According to r2SCAN+DMFT at 600 K, paramagnetic, trigonal BiCrTeO6 (P-31c) has a paramagnet's largest lasting local moment along one axis by DMFT of 2.90 μB.